Simulation summary

Cs2LuF5 (No. 12) was studied in r²SCAN, where its volume equals 20.8 Å³ per atom. Within HSEsol, GaIn3As4 (No. 10) is found to have a volume of 21.6 Å³ per atom.